| Crystal | Space group | Theory | Remark | Result |
|---|---|---|---|---|
| chlorine trifluoride oxide (ClOF3) | P2_12_12_1, orthorhombic | r2SCAN+rVV10 | - | net moment 0.00 μB/formula unit |
| TiMnNi2Ga2 | P63/mmc | PBE | - | magnetic moment per formula unit 2.13 μB |
| Sc3PbS | Cmcm, orthorhombic | r2SCAN | - | total magnetic moment 0.00 μB/formula unit |
| CaSmAlO4 | I4mm, tetragonal | HSE06 | 4f moments left out | magnetic moment 0.00 μB per formula unit |
| Rb4MoSe2S2 | Cmm2, orthorhombic | PBE | another spin order may be lower | net moment 2.00 μB/formula unit |
| FeNb3Se6 | P6_322, hexagonal | r2SCAN | - | magnetic moment per formula unit 0.00 μB |
| ScNi3 | Pm-3m, cubic | r2SCAN | - | total magnetic moment per formula unit 0.62 μ_B |
| Lu3TaO7 | C222_1, orthorhombic | r2SCANh | - | total spin moment 0.00 μB per formula unit |